We ran r2SCAN meta-GGA on a neutral In vacancy in BaAu3In3 (Pmmn) (site 4e at 0.25 0.06 0.61, In-rich) and found that its formation enthalpy is 1.3 eV.
We ran HSE06 hybrid DFT on a neutral Te-on-Se antisite defect (site 1 of 3) in Pb₆SSe₃Te₂ (P4mm, tetragonal) (24-site supercell, all Δμ = 0 relative to the elemental phases) and found that its formation enthalpy is 0.3 eV.
When a neutral Ti-on-Co antisite (site 1 of 3) in Ti2WCo9 (R3m) (36-atom cell, from the pure elements) is calculated with HSE06 hybrid DFT (remark: doubtful: it includes the strain energy of another functional's geometry), the formation enthalpy is -0.4 eV.
When the neutral H interstitial in Rh₅GaS₈ (F222, orthorhombic) (28-site supercell, all Δμ = 0 relative to the elemental phases) is calculated with DFT (PBEsol), the formation enthalpy is -0.4 eV.
When a neutral vacancy on the Ti sublattice (site 3 of 3) in ordered Zr₀.₂₅Ti₀.₇₅Fe (P4/mmm, tetragonal) (32-site supercell, all Δμ = 0 relative to the elemental phases) is calculated with r2SCAN+rVV10, the formation enthalpy is 4.7 eV.
We ran PET-OMat-S (machine-learned potential) on a neutral Sc interstitial in ScFeSi (P4/nmm, tetragonal) (24-site supercell, all Δμ = 0 relative to the elemental phases) and found that its formation enthalpy is 2.5 eV.
When a neutral Ag interstitial in Cs₂ScAgF₆ (Fm3̄m, cubic) (40-site supercell, all Δμ = 0 relative to the elemental phases) is calculated with DFT (PBEsol), the formation enthalpy is 4.3 eV.
When a neutral In-on-Co antisite in Co4InSe8 (F-43m) (26-atom cell, from the pure elements) is calculated with DFT (PBEsol), the formation enthalpy is 0.3 eV.